Simulation summary

galena (PbS), +0.5% strain applied along the [110] axis
functional: LDA
minimum optical phonon frequency ω_min at the Γ point (imaginary modes negative): 76.25 cm⁻¹